Calculated properties

* MgIn3 [Pm-3m]: DFT-r2SCAN volume of the conventional unit cell 97.28 Å³, number of atoms in the cell 4
* ErBi3O6 [R-3]: DFT-r2SCAN cell volume V (hexagonal axes) 1022 Å³, number of atoms in the cell 60
* SrMgNi3Zn [P-6m2]: DFT-r2SCAN conventional cell volume (6 atoms) 98.22 Å³
* CsPbBiI6 [P312]: DFT-PBEsol conventional cell volume (9 atoms) 467.7 Å³
* Mn4O3Se [P-4m2]: r²SCAN+rVV10 unit-cell volume 117.4 Å³, number of formula units Z 1
* V3GaN [Cmcm]: MACE-MPA-0 (machine-learned potential) unit cell volume 239.2 Å³, number of atoms in the cell 20
* KNbO2 [Cm]: r²SCAN+rVV10 cell volume 312.5 Å³, number of formula units Z 6, volume per atom 13.02 Å³
* Sc4SnB2Se [P-6m2]: DFT-PBEsol unit cell volume (8 atoms) 144.5 Å³
* Na2H6GeO6 [R-3]: DFT-PBEsol unit cell volume (hexagonal axes, Z = 3) 372.1 Å³
* SrPdO3 [Cmcm]: DFT-PBE conventional cell volume (Z = 4) 252.6 Å³
* MnGeSb2 [I-42d]: HSE06+D3 unit-cell volume (Z = 4) 460.5 Å³, volume per atom 28.78 Å³
* hafnon (HfSiO4): DFT-PBEsol unit-cell volume (24 atoms) 256.6 Å³